Computed values

NiErSi<sub>2</sub> (space group Cmcm) was studied in r2SCAN, where its unit cell volume (Z = 4) equals 252.3 Å³ and its volume per atom equals 15.77 Å³.
V<sub>2</sub>Ni<sub>2</sub>BaO<sub>8</sub> (space group R-3) was studied in PBEsol, where its cell volume (hexagonal axes) equals 477.8 Å³ and its number of formula units Z equals 3.
FeGe<sub>4</sub>As (space group P3m1) was studied in r2SCAN, where its unit-cell volume equals 135.7 Å³ and its number of atoms in the cell equals 6.
Within PBEsol, La<sub>2</sub>O<sub>2</sub>Se (space group P-3m1) is found to have a unit cell volume of 100.5 Å³ and a number of formula units Z of 1.
Within SevenNet-0 (machine-learned potential), AlGaAuSb<sub>3</sub> (space group Imm2) is found to have a unit cell volume of 365.7 Å³, a number of atoms in the cell of 12 and a volume per atom of 30.47 Å³.
Within r2SCAN, Sc<sub>3</sub>IF<sub>8</sub> (space group Amm2) is found to have a cell volume V (24 atoms) of 469.9 Å³.
Within PBE, GeZr2O6 (space group C2) is found to have a volume of the conventional unit cell of 385.6 Å³ and a number of atoms in the cell of 18.
PaO<sub>2</sub>F (space group P3m1) was studied in r2SCAN, where its unit cell volume equals 57.24 Å³ and its number of formula units Z equals 1.
TaRuRhCu (space group Pmmm) was studied in r²SCAN+rVV10, where its unit cell volume (Z = 1) equals 55.47 Å³.
CCl4 (space group Fdd2) was studied in HSE06+D3, where its unit cell volume equals 1178 Å³ and its number of atoms in the cell equals 40.
Within PET-OMAD-S (machine-learned potential), Ga6N3PAs2 (space group P31m) is found to have a volume of the conventional unit cell of 194.9 Å³ and a number of atoms in the cell of 12.
Within EAM (force field), Au<sub>4</sub>Mo (space group I4/m) is found to have a cell volume V of 171.7 Å³ and a number of formula units Z of 2.
Within GFN1-xTB (tight binding), Rh<sub>7</sub>Zn (space group Fm-3m) is found to have a unit-cell volume of 449.9 Å³ and a number of atoms in the cell of 32.
Within r2SCAN, GaIn<sub>3</sub>Sb<sub>4</sub> (space group Amm2) is found to have a cell volume V (16 atoms) of 538.0 Å³.
Cu2GeSTe2 (space group Imm2) was studied in r²SCAN+D3(BJ)-ATM+SOC, where its cell volume (12 atoms) equals 281.5 Å³.
MoMnB2 (space group Amm2) was studied in r2SCAN, where its volume of the unit cell (8 atoms) equals 76.56 Å³.
Within r²SCAN+rVV10, CuP<sub>2</sub>WSe<sub>6</sub> (space group C2) (remark: doubtful: a missing or small moment may come from starting with too little spin, or none) is found to have a unit cell volume (20 atoms) of 442.7 Å³.
Within r2SCAN, Zn<sub>4</sub>MgS<sub>3</sub>Se<sub>2</sub> (space group R3m) is found to have a unit-cell volume (hexagonal axes) of 643.0 Å³ and a number of formula units Z of 3.
Within r²SCAN+rVV10, Al<sub>2</sub>InSb<sub>3</sub> (space group Imm2) is found to have a conventional cell volume of 1112 Å³, a number of formula units Z of 6 and a volume per atom of 30.89 Å³.
Ru<sub>4</sub>LaP<sub>12</sub> (space group Im-3) was studied in PBE, where its volume of the conventional unit cell (34 atoms) equals 532.5 Å³.
Pt<sub>4</sub>ULa (space group F-43m) was studied in PBE, where its volume of the conventional unit cell equals 471.4 Å³, its number of atoms in the cell equals 24 and its volume per atom equals 19.64 Å³.
Within rVV10, Li<sub>2</sub>TeBr<sub>6</sub> (space group P-31m) is found to have a volume of the unit cell of 248.4 Å³ and a number of formula units Z of 1.
MnZrGe (space group Pnma) was studied in r2SCAN, where its cell volume (Z = 4) equals 204.7 Å³.
V5Ge (space group Cmmm) was studied in mBEEF, where its cell volume equals 158.6 Å³ and its number of atoms in the cell equals 12.